Calculated properties

With r2SCAN+D3(BJ), we obtain for a sheet of Ga2TeSe (two layers, turned 180°, Se over Te) an interlayer binding energy E_b of the two sheets of 0.161 J/m^2.